CdCN2 (I-42d, tetragonal), +1.5% (100) biaxial strain | PET-OMAD-S+D3(BJ) (machine-learned potential) (remark: without LO-TO splitting) | highest zone-center phonon frequency: 2073 cm⁻¹
NaAmS2 (R-3m, rhombohedral) | r²SCAN | states at Fermi level with spin-orbit coupling: 0.59 per eV per atom
fcc Pt (111)/hexagonal BeO (11-20) | r2SCAN+rVV10 (remark: this method failed a lab check: work of separation) | work of separation: 0.906 J/m²
SrCaAsI (R3m, rhombohedral) | r2SCAN+rVV10 | formation energy: -1.67 eV per atom
PdO2 (R-3m, rhombohedral) | r2SCAN+rVV10 | shear modulus: 48.0 GPa | Young's modulus: 121 GPa | Poisson ratio: 0.26 | density: 6.72 g/cm³ | hydrostatic bulk modulus: 55.1 GPa | universal anisotropy index: 6.8 [expt.: PdO2 (rutile, P42/mnm): density = 7.44 g/cm³ (powder, pycnometric)]
Sr2TiO(PO4)2 (Cc), interstitial Sr | r2SCAN with HSE06 band edges (remark: further charges may be stable) | emission width at 300 K (hole capture at charge +1): 0.72 eV
Sc2AsP (P6_3/mmc, hexagonal) | r²SCAN | states at the Fermi level: 0.12 per eV per atom
orthorhombic CsPbBr3 (Pnma, orthorhombic) | r2SCAN+rVV10 | highest phonon frequency: 159 cm-1 | mean phonon frequency: 67 cm-1 | Debye temperature of the mean phonon frequency: 129 K | widest phonon gap: 14 cm-1 | zero point energy: 12.5 meV/atom | isochoric specific heat at 298 K: 0.213 J/(g K)